Calculated properties

## Nb₂InSn in Cm, no. 8
r2SCAN meta-GGA results
magnetization M: 0.0 μB per atom

## Ba₂B₅O₉(OH) in P2₁/c, no. 14
r2SCAN meta-GGA results
electric field gradient Vzz at H: 4.47 ×10²¹ V/m²
EFG asymmetry (H): 0.04
magnitude of the H quadrupole coupling constant: 0.309 MHz
highest NQR transition frequency for H: 0.235 MHz